Computed values

[PET-MAD-S 1.6 (machine-learned potential)] Ta6CuPd3 [Amm2]: cell volume V (Z = 2) = 329.0 Å³, volume per atom = 16.45 Å³
[GGA-PBEsol] tetragonal Mg2ZnCdO4 [P-4m2]: cell volume V = 102.8 Å³, number of formula units Z = 1
[r²SCAN] orthorhombic indium monosulfide (InS) [Pnnm]: cell volume V (Z = 4) = 199.8 Å³
[r2SCAN+U] rhombohedral TlCrO2 [R-3m]: cell volume V (hexagonal axes) = 157.1 Å³, number of formula units Z = 3
[r²SCAN] orthorhombic NbGe5 [Pmma]: cell volume V (Z = 2) = 231.0 Å³
[EAM (force field)] rhombohedral CoMo3 [R-3m] (remark: not the ground state): cell volume V (hexagonal axes) = 178.7 Å³, number of formula units Z = 3, volume per atom = 14.89 Å³
[r²SCAN] Heusler TiPd2In: cell volume V = 262.3 Å³, number of atoms in the cell = 16
[GGA-PBE] 2H-gallium antimonide: cell volume V (Z = 2) = 120.0 Å³
[r2SCAN+rVV10] triclinic CuI7 [P1]: cell volume V (Z = 1) = 296.9 Å³, volume per atom = 37.11 Å³
[MACE-MPA-0 (machine-learned potential)] orthorhombic CoNi3GeSi3 [Imm2]: cell volume V (Z = 4) = 380.4 Å³, volume per atom = 11.89 Å³
[Stillinger-Weber (force field)] rhombohedral Cd2STe [R3m]: cell volume V (hexagonal axes, 12 atoms) = 349.6 Å³, volume per atom = 29.13 Å³
[GGA-PBEsol] rocksalt calcium telluride: cell volume V (Z = 4) = 249.0 Å³, volume per atom = 31.12 Å³
[r2SCAN+rVV10] monoclinic BaCuNbSe4 [C2]: cell volume V (28 atoms) = 783.4 Å³
[rev-vdW-DF2] Sn3GeSe8 [P-3m1]: cell volume V = 304.9 Å³, number of atoms in the cell = 12
[PET-OMat-S (machine-learned potential)] rhombohedral MnSnTi2O6 [R3]: cell volume V (hexagonal axes) = 358.1 Å³, number of atoms in the cell = 30
[GGA-PBEsol] tetragonal KAu2AsO4 [I-42m]: cell volume V = 239.2 Å³, number of formula units Z = 2
[HSEsol] tetragonal KMgSb [P4/nmm]: cell volume V (6 atoms) = 186.9 Å³, volume per atom = 31.15 Å³
[sX-LDA] monoclinic C4H8N2OS [P21/c]: cell volume V = 574.7 Å³, number of formula units Z = 4, volume per atom = 8.979 Å³
[r²SCAN] orthorhombic Ta2Be3B [Pmm2]: cell volume V = 63.18 Å³, number of formula units Z = 1, volume per atom = 10.53 Å³
[SCAN+rVV10] Hf2PdNiSi4 [Pm]: cell volume V = 121.2 Å³, number of atoms in the cell = 8
[r²SCAN] monoclinic In3Cr2NiO6 [C2/m] (remark: not the ground state): cell volume V = 299.5 Å³, number of atoms in the cell = 24
[GGA-PBEsol] Ge2Si [I4/mmm]: cell volume V (6 atoms) = 104.2 Å³
[MACE-MPA-0 (machine-learned potential)] orthorhombic RbCu2VS4 [Ama2]: cell volume V (Z = 4) = 776.1 Å³
[r2SCAN+rVV10] rhombohedral BaHAt [R-3m]: cell volume V (hexagonal axes, 18 atoms) = 658.3 Å³, volume per atom = 36.57 Å³